Simulation summary

formula; space group; method; spectral extent of optical hyperbolicity [eV]; average interband ε₂ between 800 and 2500 nm
Ga11Ca3; Immm, orthorhombic; r2SCAN meta-GGA; 0.00; 45
Ga4Pt6Sr; P-6m2, hexagonal; r2SCAN meta-GGA; 0.00; 37
AlZn8Cu6; R-3, rhombohedral; r2SCAN meta-GGA; 0.00; 18
Ga3Au2La; P6/mmm, hexagonal; r2SCAN meta-GGA; 0.00; 33